Task: estimate the vdW-DF-cx result for Rb2SeCl6 in #225.
Answer: volume of the conventional unit cell (Z = 4) 996.5 Å³ and volume per atom 27.68 Å³

Task: estimate the DFT (r2SCAN) result for Cd2HgSSe2 in #119.
Answer: unit-cell volume 334.5 Å³, number of formula units Z 2 and volume per atom 27.87 Å³

Q: What does r2SCAN+D3(BJ)-ATM give for In3Al2Ga2N2As5 in #8?
A: The unit cell volume is 580.3 Å³ and the number of formula units Z is 2.

Q: What does DFT (r2SCAN) give for Ni5Ta3O12 in #1?
A: The unit cell volume (40 atoms) is 428.4 Å³.